Simulation summary

1. Cu3Ru (space group Pm-3m): r2SCAN (remark: doubtful: it includes the strain energy of another functional's geometry) ΔE_mix vs. Fm-3m Cu and Fm-3m Ru 261.6 meV atom⁻¹